Calculated properties

According to r2SCAN, Ni7Si3 (C2/m) has a stiffness coefficient c11 of 337 GPa, a stiffness coefficient c12 of 205 GPa, a stiffness coefficient c13 of 144 GPa, a stiffness coefficient c22 of 308 GPa, a stiffness coefficient c23 of 137 GPa and a stiffness coefficient c33 of 347 GPa.
At the r2SCAN level, WNiRh (Imm2) shows a formation energy of -0.14 eV/atom.
At the r²SCAN+U level, trigonal Rb3Ag2NiF9 (P-3m1) shows a stiffness coefficient c11 of 108 GPa, a stiffness coefficient c12 of 51.8 GPa, a stiffness coefficient c13 of 56.8 GPa, a stiffness coefficient c33 of 102 GPa, a stiffness coefficient c44 of 33.2 GPa and a stiffness coefficient c14 of -7.4 GPa.
According to r²SCAN+rVV10 with HSE06 band edges, O at the F position in monoclinic Ca2BiF (P21/c) (remark: further charges may be stable) has a zero-phonon energy for electron capture at a centre of charge 0 of 1.34 eV, a Franck–Condon shift for electron capture at charge 0 of 0.53 eV, a mean phonon energy ħω for electron capture at q = 0 of 24 meV, a lower limit on the Huang–Rhys factor for electron capture by a center of charge 0 of 22.2, a classical ΔEb for nonradiative electron capture at charge 0 of 0.30 eV and a PL peak position for radiative electron capture by the 0 charge state of 0.80 eV.